The Pr 3d XPS peak of tetragonal PrAuSb2 [#129] (reference: fcc praseodymium, in space group 225) was studied in r2SCAN, where its core-level ΔEb equals 0.66 eV, its initial-state contribution to the core-level shift equals 0.20 eV and its final-state contribution to the core-level shift equals 0.46 eV.